| Compound | Symmetry | Case | Functional | Remark | Result |
|---|---|---|---|---|---|
| W$_{3}$HfSe$_{7}$Te | P3m1, no. 156 | - | LDA | - | density of states within about 0.4 eV of the Fermi energy 0.164 states/eV per atom |
| In$_{4}$ScY$_{2}$La | R$\bar{3}$m, no. 166 | - | OFR2 | - | density of states within about 0.4 eV of the Fermi energy 0.706 states/eV per atom |
| 1T-VS$_{2}$ | P$\bar{3}$m1, no. 164 | vanadium-site In, 1-in-9 replacement | HSE06+D3(BJ) | - | density of states within about 0.4 eV of the Fermi energy 0.176 states/eV per atom; spin polarization near E$_{F}$ 64.68 %; total magnetic moment per cell 7.122 μB; largest atomic spin magnetic moment 1.502 μB |
| YGe$_{3}$ | I4/mmm, no. 139 | - | HSE06 | - | density of states within about 0.4 eV of the Fermi energy 0.368 states/eV per atom |
| super-Cmcm InSb | - | Sb-site Sn (6-fold site), 1-in-12 replacement | HSE06 | doubtful | density of states within about 0.4 eV of the Fermi energy 0.301 states/eV per atom |
| Ta$_{8}$BP$_{3}$ | P422, no. 89 | - | r2SCAN | - | density of states within about 0.4 eV of the Fermi energy 0.492 states/eV per atom; formation energy referenced to the I4/mcm phases of Ta$_{2}$B and Ta$_{2}$P -24.24 meV per atom |
| Ni$_{31}$Si$_{12}$ | P321, no. 150 | neutral missing Ni atom (site 8 of 8), simulation box of 43 atoms | LDA (VWN) | - | density of states within about 0.4 eV of the Fermi energy 0.689 states/eV per atom |
| WMnP$_{2}$ | P6$_{3}$/mmc, no. 194 | - | PBEsol | - | density of states within about 0.4 eV of the Fermi energy 0.524 states/eV per atom; spin polarization near E$_{F}$ -7.67 %; largest atomic spin magnetic moment 1.609 μB |
| Pt$_{4}$Ni$_{4}$NbTa$_{3}$ | Pmm2, no. 25 | - | optB88-vdW | - | density of states within about 0.4 eV of the Fermi energy 0.649 states/eV per atom |
| Zr3AlS | Cmcm | - | LDA | - | density of states within about 0.4 eV of the Fermi energy 0.712 states/eV per atom |
| SnHgCu$_{2}$Se$_{2}$Te$_{2}$ | P1, no. 1 | - | SOGGA | - | density of states within about 0.4 eV of the Fermi energy 0.164 states/eV per atom |
| LaMg$_{8}$Ca$_{3}$ | R3m, no. 160 | neutral Mg-on-La antisite, simulation box of 48 atoms | v2-sregTM | - | density of states within about 0.4 eV of the Fermi energy 0.717 states/eV per atom |
| FeAl$_{2}$V | Cccm, no. 66 | - | TASK | - | density of states within about 0.4 eV of the Fermi energy 0.571 states/eV per atom; spin polarization near E$_{F}$ 11.10 %; largest atomic spin magnetic moment 2.781 μB |
| CoRh3Sn8 | P422 | - | HSEsol | - | density of states within about 0.4 eV of the Fermi energy 0.302 states/eV per atom |
| ZrSnSe4 | P2/m | - | vdW-DF-cx | - | density of states within about 0.4 eV of the Fermi energy 0.351 states/eV per atom; formation energy referenced to the R$\bar{3}$m phases of SnSe$_{2}$ and ZrSe$_{2}$ 53.92 meV per atom |
| SnCu$_{6}$O$_{8}$ | Fm$\bar{3}$m, no. 225 | neutral interstitial Cu, simulation box of 30 atoms | r2SCAN+SOC | - | density of states within about 0.4 eV of the Fermi energy 0.476 states/eV per atom |